When Ge2BiSbTe5 in P1 is calculated with PBE, the volume of the conventional unit cell is 296.7 Å³ and the number of formula units Z is 1. When CaGeO3 perovskite in Pnma is calculated with r²SCAN, the volume of the unit cell is 207.2 Å³, the number of atoms in the cell is 20 and the volume per atom is 10.36 Å³. When Ga4Co2Ti3 in No. 12 is calculated with r²SCAN, the cell volume V is 257.2 Å³ and the number of formula units Z is 2. We ran r²SCAN on gadolinium(III) nitride in No. 225 and found that its cell volume is 124.9 Å³ and its number of formula units Z is 4.